Zn3CdSe4 (P-43m), Se_{i} migration, path: the easiest that leads in all three directions by r2SCAN on a learned potential's paths => activation energy for migration in all three dimensions 0.30 eV